DFT (r2SCAN) gives Os2Ru (Cmcm) a net magnetic moment of 0.0 μB per atom.
HISS predicts that GdOSi (C2/m) has a net magnetic moment of 0.0 μB per atom.
DFT (r2SCAN) gives C2CdCsO6 (C2/c) a net magnetic moment of 0.1 μB per atom.
DFT (r2SCAN) predicts that Co3PdTi4 (C2/m) has a net magnetic moment of 0.3 μB per atom.
DFT (r2SCAN) predicts that Al2CrIr2NiTi2 (P-4m2) has a net magnetic moment of 0.1 μB per atom.
r2SCAN+U predicts that Ce3K3O8Pu (R-3m) has a net magnetic moment of 0.0 μB per atom.
DFT (r2SCAN) predicts that AuIn3Zr4 (P4/mmm) has a net magnetic moment of 0.0 μB per atom.
DFT (PBEsol) predicts that MoAu5 (P-62m) (-1% biaxial strain in the (0001) plane) has a net magnetic moment of 0.1 μB per atom.
DFT (r2SCAN) gives FePt4 (I4/m) a net magnetic moment of 1.0 μB per atom.
DFT (r2SCAN) predicts that Ag6Eu2In8Zn3 (R-3m) has a net magnetic moment of 0.0 μB per atom.
WC predicts that the (110) surface plane of GeO4V (I4_1md) (8.9 Å film) has a net magnetic moment of 0.2 μB per atom.
DFT (r2SCAN) predicts that Ca3HfO5 (P-1) has a net magnetic moment of 0.0 μB per atom.
DFT (PBEsol) gives Fe3MnSi4 (R3) (+1.6% biaxial strain in the (0001) plane) (remark: doubtful: the smearing may have much effect on the result) a net magnetic moment of 0.1 μB per atom.
DFT (r2SCAN) predicts that AuCaY2 (Cmcm) has a net magnetic moment of 0.3 μB per atom.
r2SCAN+rVV10 predicts that I8In2U (C2/m) has a net magnetic moment of 0.0 μB per atom.
r2SCAN+U gives Ca2TiVO6 (P21/m) a net magnetic moment of 0.0 μB per atom.
DFT (r2SCAN) gives ordered TiFeRhIn0.5Ga0.5 (P-4m2) a net magnetic moment of 0.0 μB per atom.
r2SCAN+U gives AgCl6MgMn (P-31c) a net magnetic moment of 0.4 μB per atom.
r2SCAN+rVV10 gives Cs2GeI4 (I4/mmm) a net magnetic moment of 0.0 μB per atom.
DFT (r2SCAN) predicts that CePdSb (P6_3/mmc) has a net magnetic moment of 0.0 μB per atom. Measurements on CePdSb (hexagonal) find a saturation moment per atom of 0.4 μB (4.2 K, magnetization isotherm).
DFT (r2SCAN) predicts that PtSi3U2 (Pmm2) has a net magnetic moment of 0.0 μB per atom.
r2SCAN+U predicts that CoFeCrO4 (P41) has a net magnetic moment of 0.1 μB per atom. As measured, CoFeCrO4 (spinel, Fd-3m) has a saturation moment per atom of 0.143 μB (4 K).
r2SCAN+U+rVV10 predicts that F7Mn2 (P-1) has a net magnetic moment of 0.0 μB per atom.
OFR2 predicts that Fe2MoPt3 (P4/mmm) (-2.4% biaxial strain in the (001) plane, other dimensions held) has a net magnetic moment of 1.1 μB per atom.
r2SCAN+U predicts that σ-nickel pyrophosphate (P2_1/c) has a net magnetic moment of 0.0 μB per atom.
r2SCAN+U gives RbNa7Co2O6 (C2/m) a net magnetic moment of 0.0 μB per atom.
TM gives BaSrNi2O6 (Fm-3m) (remark: doubtful) a net magnetic moment of 0.2 μB per atom.
DFT (r2SCAN) predicts that NbMnRhGa (F-43m) has a net magnetic moment of 0.0 μB per atom.
DFT (PBEsol) gives Br5Cs2MoO (I4mm) (on the lattice of Cs2MoOCl5) a net magnetic moment of 0.1 μB per atom.
r2SCAN+U predicts that Np3O12Tl2Zn (P-1) has a net magnetic moment of 0.1 μB per atom.
DFT (r2SCAN) gives gersdorffite (nickel arsenic sulfide) (P2_13) a net magnetic moment of 0.1 μB per atom.
hybrid DFT (HSE06) gives GeSi2O6 (C2) a net magnetic moment of 0.0 μB per atom.